r²SCAN+rVV10 run on Ba1 Ca2 Se4 Sr1 [P2/m, #10], (10-1) facet, terminated by Se over SrCa and, on the other side, terminated by BaCaSe2 over Se finished: mean surface energy γ = 0.50 J m-2, average of the principal surface stresses (mean of both faces, tension positive) = 0.9 N/m
r²SCAN run on Ca3 Mg1 O1 [Pm-3m, #221] finished: Ca 3d partial density of states at the Fermi level per eV per Ca atom = 0.55, O 2p partial density of states at the Fermi level per eV per O atom = 0.018